Formula	Symmetry	Method	Hf-5d N(EF) per eV per Hf atom	Co-3d N(EF) per eV per Co atom	Ge-4s N(EF) per eV per Ge atom	Ge-4p N(EF) per eV per Ge atom
HfCo6Ge6	P6/mmm	r2SCAN meta-GGA	1.00	0.65	0.035	0.19